First-principles data

BiMn6O8(PO4) (space group F-43m) | HSE06 | calculated band gap in one spin channel: 4.22 eV